At the r²SCAN level, the complex formed by a strontium-for-hafnium substitution and a magnesium-for-hafnium substitution in monoclinic HfO2 (remark: Mg_Hf–Sr_Hf(-4) may not be converged) shows a metastable transition level (3-/4-) above Ev of 1.60 eV.